## Y2MnAl3 (space group R-3m)
DFT (r2SCAN) results
shear modulus: 61.1 GPa
Young's modulus: 146 GPa
Poisson ratio: 0.19
density: 4.32 g/cm³
hydrostatic bulk modulus: 79.0 GPa
universal anisotropy index: 0.01

## HgNi2Se3 (space group P-3m1)
DFT (r2SCAN) results
shear modulus: 23 GPa
Young's modulus: 61 GPa

## Mn3Fe2Ti(PO4)6 (space group P1)
r2SCAN+U results
shear modulus: 55.9 GPa
Young's modulus: 147 GPa
Poisson ratio: 0.32
density: 3.43 g/cm³
hydrostatic bulk modulus: 131 GPa
universal anisotropy index: 0.20

## Y11Ta5O28 (space group Pm)
DFT (r2SCAN) results
shear modulus: 90.4 GPa
Young's modulus: 231 GPa
Poisson ratio: 0.28
density: 6.80 g/cm³
hydrostatic bulk modulus: 174 GPa
universal anisotropy index: 0.12

## Na9Fe4Mo5O24(PO4) (space group R3m)
r2SCAN+U results
shear modulus: 33 GPa
Young's modulus: 87 GPa

## Ba5Si2Sb (space group I4/mcm)
DFT (r2SCAN) results
shear modulus: 17.6 GPa
Young's modulus: 43.6 GPa
Poisson ratio: 0.24
density: 4.60 g/cm³
hydrostatic bulk modulus: 27.9 GPa
universal anisotropy index: 0.19

## cubic perovskite BaNbO3
r2SCAN+rVV10 results
shear modulus: 102 GPa
Young's modulus: 259 GPa

## Ga4SnSb2Te (space group I-42m)
r2SCAN+rVV10 results
shear modulus: 30 GPa
Young's modulus: 76 GPa

## CaGeTe2 (space group R-3m)
r2SCAN+rVV10 results
shear modulus: 31 GPa
Young's modulus: 77 GPa

## TiSnSe2 (space group R-3m)
DFT (r2SCAN) results
shear modulus: 20.3 GPa
Young's modulus: 53.3 GPa
Poisson ratio: 0.31
density: 5.57 g/cm³
hydrostatic bulk modulus: 46.1 GPa
universal anisotropy index: 4.0

## La5CS4 (space group I4/m)
DFT (r2SCAN) results
shear modulus: 47.3 GPa
Young's modulus: 119 GPa
Poisson ratio: 0.26
density: 5.58 g/cm³
hydrostatic bulk modulus: 84.1 GPa
universal anisotropy index: 1.1

## BaMg2N2 (space group P-3m1)
DFT (r2SCAN) results
shear modulus: 63 GPa
Young's modulus: 154 GPa

## ZrPdAu2 (space group Pmmn)
DFT (r2SCAN) results
shear modulus: 49.1 GPa
Young's modulus: 134 GPa
Poisson ratio: 0.36
density: 14 g/cm³
hydrostatic bulk modulus: 162 GPa
universal anisotropy index: 0.81

## Mg2PtGa8 (space group P4/mmm)
DFT (r2SCAN) results
shear modulus: 12.3 GPa
Young's modulus: 34.9 GPa
Poisson ratio: 0.42
density: 6.84 g/cm³
hydrostatic bulk modulus: 69.3 GPa
universal anisotropy index: 2.9

## Sr10Si10O (space group Immm)
DFT (r2SCAN) results
shear modulus: 35.6 GPa
Young's modulus: 86.0 GPa
Poisson ratio: 0.21
density: 3.50 g/cm³
hydrostatic bulk modulus: 48.8 GPa
universal anisotropy index: 0.06

## KSrBiTeO6 (space group P-1)
DFT (r2SCAN) results
shear modulus: 55 GPa
Young's modulus: 143 GPa